Q: What does r²SCAN with HSE06 band edges give for an aluminum-on-indium antisite in AlIn2N3 (space group Cmc21, no. 36) (in equilibrium with the phases into which the crystal would decompose)?
A: The formation energy for E_F in the middle of the band gap is 0.38 eV.

Task: estimate the r²SCAN result for CuFeO5V (space group Pnnm, no. 58).
Answer: bulk modulus 67 GPa

Q: What does r²SCAN give for YVMnGe2 (space group I-4m2)?
A: The principal component of the electric field gradient at the yttrium site is -2.62 ×10²¹ V/m², the electric field gradient asymmetry η at the yttrium nucleus is 0.00, the principal component of the electric field gradient at the vanadium site is -0.09 ×10²¹ V/m², the electric field gradient asymmetry η at the vanadium nucleus is 0.00, the V NQCC (absolute value) is 0.109 MHz and the max. NQR freq. (V) is 0.023 MHz.

Q: What does r²SCAN give for CaRu5Zr4 (space group P4/mmm, no. 123)?
A: The L* is 73, the CIE a* is 5, the b* value is -3 and the C* (CIELAB color) is 5.

Task: estimate the HSE result for CuCoS4 (space group P21/c).
Answer: calculated E_gap 0.00 eV

Q: What does r²SCAN with HSE06 band edges give for arsenic at the silicon position in Cd2GeP4Si (space group I-4, no. 82)?
A: The FWHM at room temperature of the luminescence from hole capture by a centre of charge 0 is 0.26 eV.

Task: estimate the r²SCAN result for ordered BeTe0.5S0.5 (space group I-42d, no. 122).
Answer: energy above hull (E_hull) 72 meV/atom, E_coh 3.98 eV per atom, volumetric mass density 4.06 g/cm³ and formation energy with SOC -0.766 eV per atom

Task: estimate the r²SCAN result for AlPdPtSc (space group F-43m, no. 216).
Answer: average QTAIM charge of Sc 1.66 e, average QTAIM charge of Pd -1.14 e, average QTAIM charge of Pt -2.12 e and average QTAIM charge of Al 1.60 e